DFT-PBEsol gives substitutional Mn on the Zn site (Mn_Zn) in zinc-blende ZnSe (F-43m) (1 in 16) a net spin moment of the cell of 5 μB and a largest spin moment on one atom of 4.181 μB.